At the Eliashberg theory (on r2SCAN's linear response, with PBEsol's spin-orbit correction) level, YPdPt4 (F-43m) shows a Sommerfeld constant from r2SCAN with any spin-orbit coupling correction included of 10.45 mJ/(mol K²), a superconducting transition temperature from anisotropic Eliashberg theory in r2SCAN, including any correction for spin-orbit coupling of 0.4 K, a dimensionless e-ph coupling constant of 0.45, an isotropic Eliashberg Tc of 0.3 K, a r2SCAN London penetration depth λL in the clean limit, including any SOC correction of 66 nm and a r2SCAN superconducting coherence length in the clean limit, including any spin-orbit correction of 1139 nm.

According to r2SCAN with the coupling to phonons, ScGe2 (scandium digermanide) (Cmcm, No. 63) (spin-orbit: if heavy) has a Sommerfeld constant from r2SCAN with any spin-orbit coupling correction included of 3.91 mJ/(mol K²).

According to r2SCAN with the coupling to phonons, Sc5AsSe5 (C2/m) has a Sommerfeld constant from r2SCAN with any spin-orbit coupling correction included of 10.93 mJ/(mol K²).

At the r2SCAN with the coupling to phonons level, the titanium vanadium carbide TiV4C4 (C2/m, No. 12) (spin-orbit: if heavy) shows a Sommerfeld constant from r2SCAN with any spin-orbit coupling correction included of 11.81 mJ/(mol K²).

According to r2SCAN with the coupling to phonons, the vanadium molybdenum carbide VMo2C2 (R-3m, No. 166) has a Sommerfeld constant from r2SCAN with any spin-orbit coupling correction included of 9.69 mJ/(mol K²).

At the r2SCAN with the coupling to phonons level, the zirconium titanium nitride ZrTi3N4 (Cmmm, No. 65) shows a Sommerfeld constant from r2SCAN with any spin-orbit coupling correction included of 14.13 mJ/(mol K²).

At the r2SCAN with the coupling to phonons level, the zirconium indium nitride Zr2InN (P6_3/mmc, No. 194) shows a Sommerfeld constant from r2SCAN with any spin-orbit coupling correction included of 5.50 mJ/(mol K²).

According to r2SCAN with the coupling to phonons, the zirconium niobium carbide ZrNbC2 (P-3m1, No. 164) (spin-orbit: if heavy) has a Sommerfeld constant from r2SCAN with any spin-orbit coupling correction included of 3.91 mJ/(mol K²).

According to r2SCAN with the coupling to phonons, Ti3GeN2 (P63/mmc) has a Sommerfeld constant from r2SCAN with any spin-orbit coupling correction included of 9.03 mJ/(mol K²).